{"compound": "Sc-Pt-Pd compound Sc₂PtPd", "space_group": "Fm-3m", "method": "SevenNet-l3i5 (machine-learned potential)", "volume of the conventional unit cell (Z = 4) [Å³]": 289.8}
{"compound": "aluminum phosphate (AlPO₄)", "space_group": "R-3m", "method": "r2SCAN+rVV10", "conventional cell volume (hexagonal axes) [Å³]": 533.2, "number of atoms in the cell": 36}
{"compound": "hafnium titanium zirconium oxide HfTi₂ZrO", "space_group": "P4/mmm", "method": "MACE-MPA-0 (machine-learned potential)", "unit cell volume (5 atoms) [Å³]": 81.25}
{"compound": "chalcopyrite MgSiSb₂", "method": "r2SCAN+rVV10", "volume of the conventional unit cell [Å³]": 477.9, "number of formula units Z": 4}
{"compound": "ordered GeS₀.₅Se₀.₅", "space_group": "R-3m", "method": "AM05", "volume of the unit cell (hexagonal axes) [Å³]": 250.9, "number of atoms in the cell": 12}
{"compound": "epsilon-dititanium nitride", "method": "MS0", "volume of the conventional unit cell (6 atoms) [Å³]": 74.08}
{"compound": "Rb₂Si₂Se₅", "space_group": "C2/c", "method": "HSE06", "volume of the unit cell [Å³]": 2503, "number of formula units Z": 8}
{"compound": "Y₂TeS", "space_group": "R3m", "method": "r2SCAN+rVV10", "unit-cell volume (hexagonal axes) [Å³]": 296.7, "number of formula units Z": 3}
{"compound": "gamma-tellurium dioxide", "method": "MACE-MPA-0 (machine-learned potential)", "unit-cell volume (12 atoms) [Å³]": 203.7, "volume per atom [Å³]": 16.98}
{"compound": "Sr-Ni-Rh compound SrNi₂Rh", "space_group": "R3m", "method": "r2SCAN", "cell volume V (hexagonal axes) [Å³]": 236.8, "number of atoms in the cell": 12}
{"compound": "Y-In compound Y₃In", "space_group": "P6₃/mmc", "method": "r2SCAN", "conventional cell volume (Z = 2) [Å³]": 233.4}
{"compound": "Pt-Cu compound Pt₃Cu₂", "space_group": "R-3m", "method": "MEAM (force field)", "cell volume (hexagonal axes, Z = 3) [Å³]": 211.1}